Calculated properties

When Ba2AgGa (#123) is calculated with DFT (r2SCAN), the unit-cell volume is 135.7 Å³ and the number of atoms in the cell is 4.
When PdZn (#62) is calculated with DFT (r2SCAN), the cell volume V (8 atoms) is 113.8 Å³ and the volume per atom is 14.22 Å³.
We ran DFT (r2SCAN) on ScAgSe2 (#166) and found that its cell volume V (hexagonal axes) is 264.2 Å³, its number of atoms in the cell is 12 and its volume per atom is 22.02 Å³.
We ran DFT (r2SCAN) on V3NiAl2C (#227) and found that its volume of the conventional unit cell is 1328 Å³ and its number of atoms in the cell is 112.
When Pd12Ag3Sb (P4/mmm) is calculated with DFT (r2SCAN), the unit cell volume (Z = 1) is 250.1 Å³ and the volume per atom is 15.63 Å³.
When ordered In0.5Ga2.5Te2 (#8) is calculated with MACE-MPA-0 (machine-learned potential), the volume of the unit cell (20 atoms) is 535.5 Å³.
When DyFe2Al (P-3m1) is calculated with DFT (r2SCAN), the cell volume (24 atoms) is 400.8 Å³.
We ran PET-OMat-S (machine-learned potential) on Cs4CrSe4 (I-42m) and found that its volume of the conventional unit cell (18 atoms) is 761.5 Å³.
When Ag6AsPS8 (#6) is calculated with hybrid DFT (HSE06), the unit cell volume is 360.4 Å³, the number of atoms in the cell is 16 and the volume per atom is 22.53 Å³.
We ran DFT (r2SCAN) on InSe (Pnnm) and found that its unit cell volume is 221.5 Å³, its number of formula units Z is 4 and its volume per atom is 27.68 Å³.
We ran DFT-PBE on LiBaNbO4 (#82) and found that its unit cell volume is 237.9 Å³ and its number of formula units Z is 2.
We ran r²SCAN+rVV10 on Y2PtSe5 (#2) and found that its conventional cell volume (Z = 2) is 367.7 Å³.
We ran HSEsol on Zr2N (#164) and found that its unit cell volume (Z = 1) is 48.01 Å³.
We ran DFT-PBEsol on Na3AuTe2 (#214) and found that its unit cell volume is 1432 Å³ and its number of atoms in the cell is 48.
We ran DFT (r2SCAN) on cubic SrCuO3 and found that its conventional cell volume is 56.25 Å³, its number of atoms in the cell is 5 and its volume per atom is 11.25 Å³.
We ran r²SCAN+U on Ni3PaO6 (#146) and found that its unit cell volume (hexagonal axes) is 329.7 Å³ and its number of formula units Z is 3.
We ran DFT (r2SCAN) on KRhIrSb2 (#129) and found that its cell volume is 253.0 Å³ and its number of formula units Z is 2.
When Ga3B4P7 (#119) is calculated with DFT (LDA), the conventional cell volume (Z = 2) is 408.6 Å³.
When PbCu16Mg8Si7Se24S8 (Cm) is calculated with r²SCANh, the volume of the unit cell is 2735 Å³ and the number of atoms in the cell is 128.
We ran TM on RhPd5 (#123) and found that its volume of the conventional unit cell is 87.28 Å³ and its number of atoms in the cell is 6.
When Nb3Mo3AlSn (R3) is calculated with DFT (r2SCAN), the volume of the conventional unit cell (hexagonal axes) is 405.8 Å³, the number of atoms in the cell is 24 and the volume per atom is 16.91 Å³.
We ran SevenNet-l3i5 (machine-learned potential) on Ni2SnBi (#156) and found that its volume of the unit cell is 297.6 Å³ and its number of atoms in the cell is 16.
When CdGeN2 (Pna21) is calculated with DFT (r2SCAN), the cell volume V is 210.6 Å³ and the number of atoms in the cell is 16.
We ran DFT-PBE on TiMoN2 (#164) and found that its volume of the conventional unit cell is 39.86 Å³ and its number of atoms in the cell is 4.